Calculated properties

cubic TiTaTc$_{2}$ [Fm$\bar{3}$m] | r2SCAN | net moment: 0.00 μB/formula unit
orthorhombic BaAu$_{2}$SnTe$_{4}$ [I222] | r²SCAN+rVV10 | total magnetic moment per formula unit: 0.00 μB